Cu₃Al₂NiO₆ [C2/m] was studied in r2SCAN, where its conventional cell volume (Z = 2) equals 242.4 Å³ and its volume per atom equals 10.10 Å³.